Simulation summary

LDA predicts that a (1 1 0)-oriented surface of orthorhombic RhIr [Pmmn] (t_film = 4.4 Å) (remark: doubtful) has a near-Fermi-level density of states (DOS, window half-width ≈ 0.2 eV) of 1.565 states/eV per atom.

HISS gives MoGeSi [F222] a near-Fermi-level density of states (DOS, window half-width ≈ 0.2 eV) of 0.118 states/eV per atom.